{"compound": "cesium strontium iodide", "space_group": "Cmcm", "method": "rev-vdW-DF2", "energy to give off solid I [eV per I atom]": 2.67}